Calculated properties

At the r2SCAN level, AuCHf2 in R-3m shows a formation energy relative to the convex hull of 51 meV atom⁻¹, a cohesive energy of 6.73 eV atom⁻¹, a DOS at the Fermi level of 0.47 per eV per atom, a bare Sommerfeld coefficient of 4.44 mJ/(mol K²), a D_calc of 14.3 g/cm³ and a heat of formation with spin-orbit effects included of -0.804 eV atom⁻¹.
At the r2SCAN+rVV10 level, Sb2Se2Te in R3m shows a vibrational entropy at 50 K of 41.0 J/(mol K), a vibrational entropy at 100 K of 101.0 J/(mol K), a vibrational entropy at 200 K of 179.0 J/(mol K), a vibrational entropy at 298 K of 227.0 J/(mol K), a vibrational entropy at 600 K of 313.0 J/(mol K) and a vibrational entropy at 1000 K of 376.5 J/(mol K).
At the r2SCAN+rVV10 level, GdFe(CN)6·4H2O in Cmcm shows a Cv (T = 50 K) of 78 J/(mol K), a Cv (T = 100 K) of 177 J/(mol K), a Cv (T = 200 K) of 317 J/(mol K), a Cv (T = 298 K) of 390 J/(mol K), a Cv (T = 600 K) of 484 J/(mol K) and a Cv (T = 1000 K) of 541 J/(mol K).
According to r2SCAN, Ge2S3SnY6 in C2/m has a formation energy relative to the convex hull of 72 meV atom⁻¹, a cohesive energy of 5.34 eV atom⁻¹, a DOS at the Fermi level of 0.22 per eV per atom, a bare Sommerfeld coefficient of 6.4 mJ/(mol K²), a D_calc of 5.08 g/cm³ and a heat of formation with spin-orbit effects included of -1.622 eV atom⁻¹.
At the self-consistent phonons (a learned potential corrected by r2SCAN+rVV10, on DFT's structure as the potential relaxed it when warm) level, Cu2NaSb2Sr in P-3m1 (temperature: 300) shows a vibrational entropy at 300 K by SCPH in a potential corrected to r2SCAN of 244.8 J/(mol K), a temperature above which the structure is dynamically stable by SCPH with a machine-learning potential corrected to r2SCAN of 0.0 K and a lattice anharmonicity σ at room temperature (SCPH with an r²SCAN-corrected force field, zero-point effects omitted) of 0.23.
At the r2SCAN+rVV10 level, As3In4Sb in P-43m shows a Cv (T = 50 K) of 79.2 J/(mol K), a Cv (T = 100 K) of 140.8 J/(mol K), a Cv (T = 200 K) of 180.8 J/(mol K), a Cv (T = 298 K) of 190.4 J/(mol K), a Cv (T = 600 K) of 197.6 J/(mol K) and a Cv (T = 1000 K) of 198.4 J/(mol K).
According to r2SCAN, C2GaSZr4 in P-6m2 has a formation energy relative to the convex hull of 21 meV atom⁻¹, a cohesive energy of 6.67 eV atom⁻¹, a DOS at the Fermi level of 0.24 per eV per atom, a bare Sommerfeld coefficient of 4.48 mJ/(mol K²) and a D_calc of 6.26 g/cm³.
According to r2SCAN, Ca2Cu3Ga4Ir in P-4m2 has a formation energy relative to the convex hull of 33 meV atom⁻¹, a cohesive energy of 3.86 eV atom⁻¹, a DOS at the Fermi level of 0.36 per eV per atom, a bare Sommerfeld coefficient of 8.4 mJ/(mol K²), a D_calc of 7.10 g/cm³ and a heat of formation with spin-orbit effects included of -0.424 eV atom⁻¹.
According to r2SCAN, AuCCoSc2 in P4/mmm has a formation energy relative to the convex hull of 0.0 meV atom⁻¹, a cohesive energy of 5.39 eV atom⁻¹, a DOS at the Fermi level of 0.41 per eV per atom, a bare Sommerfeld coefficient of 4.80 mJ/(mol K²), a D_calc of 7.76 g/cm³ and a heat of formation with spin-orbit effects included of -0.632 eV atom⁻¹.
According to r2SCAN, Zr8C3ON4 in R-3m has a formation energy relative to the convex hull of 20 meV atom⁻¹, a cohesive energy of 7.39 eV atom⁻¹, a DOS at the Fermi level of 0.27 per eV per atom, a bare Sommerfeld coefficient of 10.1 mJ/(mol K²) and a D_calc of 6.98 g/cm³.
According to r2SCAN, AgCu2Pd in P4/mmm has a formation energy relative to the convex hull of 59 meV atom⁻¹, a cohesive energy of 3.72 eV atom⁻¹, a DOS at the Fermi level of 0.26 per eV per atom, a bare Sommerfeld coefficient of 2.48 mJ/(mol K²) and a D_calc of 10.3 g/cm³.
At the PBEsol+DMFT level, NiZr in I4/mmm shows a linear specific heat coefficient γ of 6.078 mJ/(mol K²). Experiment gives NiZr (CrB type, Cmcm) a Sommerfeld coefficient of 4 mJ/(mol K²).
At the r2SCAN level, Fe4NbPt5 in P4/mmm shows a formation energy relative to the convex hull of 34 meV atom⁻¹, a cohesive energy of 5.76 eV atom⁻¹, a DOS at the Fermi level of 0.62 per eV per atom, a bare Sommerfeld coefficient of 14.7 mJ/(mol K²), a D_calc of 14.92 g/cm³ and a heat of formation with spin-orbit effects included of -0.397 eV atom⁻¹.
At the r2SCAN level, Al-doped Cu5Sn4 (Al on 2/12 Sn sites) shows an excess volume relative to the pure elements of -5.18 %, a formation enthalpy ΔHf of -0.0534 eV/atom and a signed distance to the convex hull of competing phases (negative if stable) of 0.041 eV/atom.
At the a learned potential, harmonic, at constant volume, without any electrons' part, on a structure that the potential relaxed and DFT didn't level, calcium metaantimonate (CaSb2O6) in P-31m shows a harmonic vibrational heat capacity at T = 298 K using a machine-learning force field (MLFF) of 161.1 J/(mol K).
At the PBEsol+DMFT level, CoPt3Ni4 in Imm2 shows a linear specific heat coefficient γ of 107.52 mJ/(mol K²).
According to PBEsol+DMFT, N8Ti3Y5 in R-3m ([1-100] axis strained uniaxially by -1.6%) has a linear specific heat coefficient γ of 12.93 mJ/(mol K²).
According to PBEsol+DMFT, Ge3LaNi in I4mm has a linear specific heat coefficient γ of 2.810 mJ/(mol K²).
At the PBEsol+DMFT level, CCo2MgRh in P4/mmm ((001) in-plane biaxial strain of +0.75%) shows a linear specific heat coefficient γ of 22.170 mJ/(mol K²).
According to r2SCAN+U, CoGaNiO4 in P4122 has a vibrational entropy at 50 K of 2.8 J/(mol K), a vibrational entropy at 100 K of 17.5 J/(mol K), a vibrational entropy at 200 K of 61.6 J/(mol K), a vibrational entropy at 298 K of 105.7 J/(mol K), a vibrational entropy at 600 K of 207.2 J/(mol K) and a vibrational entropy at 1000 K of 291.2 J/(mol K).
According to r2SCAN, CsH3O6P2 in P-1 has a Cv (T = 50 K) of 52 J/(mol K), a Cv (T = 100 K) of 86 J/(mol K), a Cv (T = 200 K) of 132 J/(mol K), a Cv (T = 298 K) of 164 J/(mol K), a Cv (T = 600 K) of 228 J/(mol K) and a Cv (T = 1000 K) of 264 J/(mol K).
According to r2SCAN+U, Ag3CrF7 in Cm has a formation energy relative to the convex hull of 29 meV atom⁻¹, a DOS at the Fermi level of 0.14 per eV per atom, a bare Sommerfeld coefficient of 3.6 mJ/(mol K²) and a D_calc of 5.68 g/cm³.
According to r2SCAN, As3GeRh4Sr2 in P-4m2 has a cohesive energy of 4.61 eV atom⁻¹, a DOS at the Fermi level of 0.49 per eV per atom, a bare Sommerfeld coefficient of 11.5 mJ/(mol K²) and a D_calc of 7.88 g/cm³.
According to r2SCAN, IrNi5 in P-62m has a Cv (T = 50 K) of 28.8 J/(mol K), a Cv (T = 100 K) of 84.6 J/(mol K), a Cv (T = 200 K) of 127.8 J/(mol K), a Cv (T = 298 K) of 139.2 J/(mol K), a Cv (T = 600 K) of 147.0 J/(mol K) and a Cv (T = 1000 K) of 148.8 J/(mol K).
At the r2SCAN level, Sr2AgZn4Si3 in P-4m2 shows a formation energy relative to the convex hull of 48 meV atom⁻¹, a cohesive energy of 2.95 eV atom⁻¹, a DOS at the Fermi level of 0.30 per eV per atom, a bare Sommerfeld coefficient of 7.1 mJ/(mol K²) and a D_calc of 5.38 g/cm³.
At the r2SCAN level, AlPd6Ta in P4/mmm shows a formation energy relative to the convex hull of 0.0 meV atom⁻¹, a cohesive energy of 5.11 eV atom⁻¹, a DOS at the Fermi level of 0.13 per eV per atom, a bare Sommerfeld coefficient of 2.40 mJ/(mol K²), a D_calc of 11.83 g/cm³ and a heat of formation with spin-orbit effects included of -0.588 eV atom⁻¹.
According to r2SCAN, Ga4La3Ni4 in I-43m has a formation energy relative to the convex hull of 23 meV atom⁻¹, a cohesive energy of 4.37 eV atom⁻¹, a DOS at the Fermi level of 0.57 per eV per atom, a bare Sommerfeld coefficient of 14.6 mJ/(mol K²) and a D_calc of 7.41 g/cm³.
At the r2SCAN level, O3Rb2Sn2 in R-3m shows a vibrational entropy at 50 K of 40.6 J/(mol K), a vibrational entropy at 100 K of 101.5 J/(mol K), a vibrational entropy at 200 K of 189.0 J/(mol K), a vibrational entropy at 298 K of 248.5 J/(mol K), a vibrational entropy at 600 K of 362.6 J/(mol K) and a vibrational entropy at 1000 K of 450.1 J/(mol K).
At the r2SCAN level, AgPt in P4/nmm shows a lowest optical phonon frequency at Γ (imaginary shown as negative) of 75.29 cm⁻¹, a directionally averaged linear coefficient of thermal expansion (CTE) at room temperature of 13.01 ppm/K, a heat-capacity-weighted average of the mode Grüneisen parameters at room temperature of 2.582, a Cp at room temperature of 50.94 J/(mol K) and an entropy (298.15 K) of 83.24 J/(mol K).
At the r2SCAN, quasi-harmonic to first order, at constant pressure, with the electrons' part, if any level, thorium nitride fluoride (ThNF) in R-3m shows a heat capacity at constant pressure at room temperature (r2SCAN) of 63.9 J/(mol K).
At the harmonic phonons (r2SCAN, with PBEsol+U's Born charges) level, FeLi4O12SbTe2 in P1 shows a vibrational contribution to the entropy at 298 K using the r²SCAN functional of 324 J/(mol K), an isochoric heat capacity at 298 K from r2SCAN harmonic lattice dynamics of 364 J/(mol K), a highest zone-centre mode frequency from r²SCAN, neglecting LO–TO splitting of 783 cm⁻¹, a most negative vibrational frequency with the r2SCAN meta-GGA (0 if all frequencies are real) of 0 cm⁻¹, a lowest Γ-point optical phonon frequency (r2SCAN, negative if imaginary) of 65 cm⁻¹ and a r²SCAN mean phonon frequency of 397 cm⁻¹.
According to PBEsol+DMFT, Ru11Si5 in Pm-3m (lattice parameters set to Fe11Si5 values) has a linear specific heat coefficient γ of 37.30 mJ/(mol K²).